DFT results

AuAgIn in No. 129 / optB88-vdW / density of states N(E) averaged over approximately EF ± 0.2 eV: 0.338 states/eV per atom
Hf₂PdAl₃ in No. 166 / DFT-r2SCAN / density of states N(E) averaged over approximately EF ± 0.2 eV: 0.739 states/eV per atom
HfCoGe in No. 62, (100) surface plane, 9.6 Å film / DFT-PBEsol / density of states N(E) averaged over approximately EF ± 0.2 eV: 0.650 states/eV per atom
B2 PbSe, at 6 GPa / SCAN / density of states N(E) averaged over approximately EF ± 0.2 eV: 0.380 states/eV per atom / Fermi-surface average of vF: 5.848 10⁵ m/s
Ti₄Cu in No. 87 / vdW-DF-cx / density of states N(E) averaged over approximately EF ± 0.2 eV: 1.494 states/eV per atom
Ge₃SiC₄ in No. 6 / vdW-DF2 / density of states N(E) averaged over approximately EF ± 0.2 eV: 0.224 states/eV per atom
Ta₂V₃Cr in No. 166 / DFT (LDA) (remark: doubtful: the average over energy may be far from the value at the Fermi level itself, and can even change the other way) / density of states N(E) averaged over approximately EF ± 0.2 eV: 0.715 states/eV per atom
TiCu6Al in Pmm2 / r²SCAN-L / density of states N(E) averaged over approximately EF ± 0.2 eV: 0.463 states/eV per atom
Ni₃Cu in No. 44 / mTASK / density of states N(E) averaged over approximately EF ± 0.2 eV: 0.924 states/eV per atom / Fermi-surface average of vF: 3.009 10⁵ m/s / spin polarization near the Fermi level: -71.39 % / largest single-site spin moment (m_max): 0.720 μ_B
FeCo8 in I4/mmm / DFT-HSE06 / density of states N(E) averaged over approximately EF ± 0.2 eV: 0.269 states/eV per atom / spin polarization near the Fermi level: -29.24 % / largest single-site spin moment (m_max): 3.265 μ_B
GeBi2Se2Te2 in R-3m, at 4 GPa / MS-B86bl / density of states N(E) averaged over approximately EF ± 0.2 eV: 0.399 states/eV per atom
CoSc₂O in No. 166 / DFT-PBEsol / density of states N(E) averaged over approximately EF ± 0.2 eV: 0.680 states/eV per atom / Fermi-surface average of vF: 3.121 10⁵ m/s
Sc₃HfSn₂N₂ in No. 156 / DFT-r2SCAN / density of states N(E) averaged over approximately EF ± 0.2 eV: 0.352 states/eV per atom
NbCo3Al2 in P4/mmm / DFT-PBEsol / density of states N(E) averaged over approximately EF ± 0.2 eV: 0.519 states/eV per atom / isotropic shear modulus μ (Hill approximation): 113.4 GPa / polycrystalline Young's modulus (Hill): 287.4 GPa / c11: 342.5 GPa / c12: 126.6 GPa / c13: 147.4 GPa
Ti2GaN in R-3m, +2.25% shear strain between [1-100] and [0001] / TM / density of states N(E) averaged over approximately EF ± 0.2 eV: 0.406 states/eV per atom / Fermi-surface average of vF: 3.514 10⁵ m/s / strain-induced change in total energy: 2.414 meV atom⁻¹ / shear stress τ: 2.536 GPa
V₃S₂ in No. 139 / rVV10 / density of states N(E) averaged over approximately EF ± 0.2 eV: 0.712 states/eV per atom
Ba₃ScO in No. 221 / MN12-SX / density of states N(E) averaged over approximately EF ± 0.2 eV: 1.208 states/eV per atom
HgAl₂ in No. 225, on the lattice of AuAl2 / DFT-r2SCAN / density of states N(E) averaged over approximately EF ± 0.2 eV: 0.203 states/eV per atom / Fermi-surface average of vF: 9.101 10⁵ m/s
L12 ScRh₃, on the lattice of TaRh3 / r²SCAN+SOC / density of states N(E) averaged over approximately EF ± 0.2 eV: 0.804 states/eV per atom / Fermi-surface average of vF: 4.347 10⁵ m/s
Ta3V3CN2 in P3m1 / r²SCAN+SOC / density of states N(E) averaged over approximately EF ± 0.2 eV: 0.502 states/eV per atom
Sc₄RhAu₂Ga in No. 166 / DFT-r2SCAN / density of states N(E) averaged over approximately EF ± 0.2 eV: 0.588 states/eV per atom
Y₄ZnSi₃ in No. 123, on the lattice of Y4ZnGa3 / DFT-r2SCAN / density of states N(E) averaged over approximately EF ± 0.2 eV: 0.713 states/eV per atom
SbTeO in No. 139 / mBEEF / density of states N(E) averaged over approximately EF ± 0.2 eV: 0.146 states/eV per atom
CrGeSTe in No. 166 / optB86b-vdW / density of states N(E) averaged over approximately EF ± 0.2 eV: 0.345 states/eV per atom / spin polarization near the Fermi level: 96.07 % / largest single-site spin moment (m_max): 3.714 μ_B